Computed values

Ca2RhIn3 [P63/mmc], (10-10) surface, 15.3 Å film by GAM → work function φ 3.11 eV
Nb4Re [R-3m], (12-35) surface by DFT (r2SCAN) → work function φ 3.81 eV
MnCo3Al4 [P4/mmm], (110) surface, 10.0 Å film by DFT (r2SCAN) (remark: doubtful) → work function φ 4.75 eV
PtNiCa(011) surface [Imma, #74], outermost layer a half-occupied layer of Pt, subsurface Ca by DFT (r2SCAN) → work function φ 2.91 eV
ZnPtAsO6 [P-31c], (10-12) surface, ending in 2 O over O by DFT (r2SCAN) → work function φ 6.88 eV
Ti$_8$CN$_4$(01$\bar{1}$2) surface [R$\bar{3}$m, #166], outermost layer Ti$_4$N$_2$, subsurface Ti$_4$CN$_2$ by DFT (r2SCAN) → work function φ 3.62 eV
TbFe2Ge2 [I4/mmm], (103) surface by DFT (r2SCAN) → work function φ 4.04 eV
Ba(BF4)3 [P63/m], (10-10) surface, ending in 2 F (out of 3 F) over B, 2 F, 2 F, B, 3 F and F by DFT (r2SCAN) (remark: The work function lies outside the usual range, so it may be wrong) → work function φ 10.70 eV
Ir$_2$Ti(110) surface [Immm, #71] by DFT (r2SCAN) → work function φ 4.68 eV
AuOsSc$_2$(110) surface [Fm$\bar{3}$m, #225] by r²SCAN+rVV10 → work function φ 4.06 eV
Sn$_3$PtLa(001) surface [Cmmm, #65], outermost layer LaSn, subsurface PtSn$_2$ by DFT (r2SCAN) → work function φ 3.08 eV
Ga$_4$Ta$_2$Sc(101) surface [I4/mmm, #139], 8.4 Å film by DFT (PBEsol) → work function φ 4.63 eV